GGA-PBEsol run on tetragonal YC2 (I4/mmm) finished: volume of the conventional unit cell (6 atoms) = 80.77 Å³, volume per atom = 13.46 Å³
PET-OMat-S (machine-learned potential) run on Na2InI3 (Immm) finished: volume of the conventional unit cell = 458.9 Å³, number of atoms in the cell = 12
OFR2 run on tetragonal Sc3PtNi2 (P4/mmm, No. 123) finished: volume of the conventional unit cell = 96.60 Å³, number of atoms in the cell = 6
GGA-PBE run on monoclinic Li5TaSe5 (C2/m, No. 12) finished: volume of the conventional unit cell (22 atoms) = 474.5 Å³, volume per atom = 21.57 Å³
revPBE run on ZrTiSi4 (Amm2) finished: volume of the conventional unit cell = 190.2 Å³, number of atoms in the cell = 12
MACE-MPA-0 (machine-learned potential) run on orthorhombic FeCoNi2 (Pmm2, No. 25) finished: volume of the conventional unit cell = 89.75 Å³, number of atoms in the cell = 8, volume per atom = 11.22 Å³
GGA-PBE run on rock-salt BaO (Fm-3m, No. 225) finished: volume of the conventional unit cell (8 atoms) = 173.2 Å³, volume per atom = 21.65 Å³
r2SCAN meta-GGA run on tetragonal LaCuGeN (P4/nmm, No. 129) finished: volume of the conventional unit cell (8 atoms) = 132.5 Å³
MACE-MPA-0 (machine-learned potential) run on monoclinic YScAl2O6 (P2_1/c, No. 14) finished: volume of the conventional unit cell = 230.7 Å³, number of atoms in the cell = 20
r²SCAN+rVV10 run on tetragonal Mn2Fe4Al3In3 (I4/mmm, No. 139) finished: volume of the conventional unit cell = 359.9 Å³, number of formula units Z = 2
GGA-PBEsol run on cubic CaMgIn2 (Fm-3m, No. 225) finished: volume of the conventional unit cell = 392.0 Å³, number of formula units Z = 4
PBE+D3 run on CsPbI2Br (Pnma) finished: volume of the conventional unit cell = 897.2 Å³, number of atoms in the cell = 20
GGA-PBEsol run on trigonal CoPdNiSi6 (P3m1, No. 156) finished: volume of the conventional unit cell = 122.9 Å³, number of formula units Z = 1
r2SCAN meta-GGA run on rhombohedral Hf2V3Cr (R-3m, No. 166) finished: volume of the conventional unit cell (hexagonal axes, Z = 3) = 283.5 Å³
rVV10 run on VSnPtS6 (Cm) finished: volume of the conventional unit cell (Z = 2) = 367.6 Å³
r2SCAN meta-GGA run on Hf6FeIn2 (P-62m) finished: volume of the conventional unit cell = 187.7 Å³, number of formula units Z = 1
PET-MAD-S 1.6 (machine-learned potential) run on tetragonal Na2InGaSe4 (I-4, No. 82) finished: volume of the conventional unit cell = 455.2 Å³, number of atoms in the cell = 16
GGA-PBEsol run on WRu3In2 (P4/mmm) finished: volume of the conventional unit cell (Z = 1) = 93.98 Å³
rSCAN run on trigonal Sn2Ge5Si (P3m1, No. 156) finished: volume of the conventional unit cell = 204.6 Å³, number of formula units Z = 1, volume per atom = 25.58 Å³
SevenNet-l3i5 (machine-learned potential) run on CdZnV4O8 (F-43m) finished: volume of the conventional unit cell = 664.0 Å³, number of atoms in the cell = 56, volume per atom = 11.86 Å³
PW91 run on tetragonal InGaS2 (P4/mmm, No. 123) finished: volume of the conventional unit cell (4 atoms) = 84.42 Å³, volume per atom = 21.11 Å³
PET-OMat-S (machine-learned potential) run on hexagonal Ta3Ti3Ge2Si (P-62m, No. 189) finished: volume of the conventional unit cell (9 atoms) = 146.1 Å³
BEEF-vdW run on orthorhombic V5AgC2 (Immm, No. 71) finished: volume of the conventional unit cell = 191.3 Å³, number of formula units Z = 2
GGA-PBEsol run on tetragonal U4N4ICl3 (I4mm, No. 107) finished: volume of the conventional unit cell = 483.2 Å³, number of formula units Z = 2, volume per atom = 20.13 Å³
r²SCAN+U+rVV10 run on monoclinic Y2W2O7 (C2/m, No. 12) finished: volume of the conventional unit cell (44 atoms) = 543.0 Å³
PBE0 run on pseudobrookite-type MgTi2O5 finished: volume of the conventional unit cell = 360.6 Å³, number of atoms in the cell = 32
rSCAN run on Ga2Al3P5 (Cm) finished: volume of the conventional unit cell = 410.1 Å³, number of formula units Z = 2
r2SCAN meta-GGA run on CsNaCdO2 (C2/m) finished: volume of the conventional unit cell = 378.1 Å³, number of atoms in the cell = 20
HISS run on Al3BP4 (R3m) finished: volume of the conventional unit cell (hexagonal axes) = 434.9 Å³, number of atoms in the cell = 24
r2SCAN meta-GGA run on rhombohedral Sc2Ni3Zn2 (R-3m, No. 166) finished: volume of the conventional unit cell (hexagonal axes) = 308.1 Å³, number of formula units Z = 3, volume per atom = 14.67 Å³
r²SCAN+SOC run on SrMgZn2Ga2 (P-3m1) finished: volume of the conventional unit cell = 123.7 Å³, number of formula units Z = 1, volume per atom = 20.61 Å³
PET-MAD-S 1.6 (machine-learned potential) run on monoclinic HfZr4Ta2N7 (C2/m, No. 12) finished: volume of the conventional unit cell = 326.1 Å³, number of atoms in the cell = 28